Simulation summary

1. BrSbTe [P3m1]: rev-vdW-DF2 onset of strong absorption (10 per μm) 1.593 eV, reflectance at 589 nm 48.32 %, refractive index at 589 nm 5.019, extinction coefficient at 589 nm 1.619, refractive index at 193 nm 0.747, extinction coefficient at 193 nm 1.176
2. In3GaO6 [R-3]: DFT (r2SCAN) bulk modulus 178 GPa